{"formula": "tetragonal BeBP2", "sg": "I-42d, #122", "xc": "r²SCAN", "magnetic moment [μB per formula unit]": 0.00}
{"formula": "LiFeO2", "sg": "Pna21", "xc": "r2SCAN+U", "magnetic moment [μB per formula unit]": 0.00}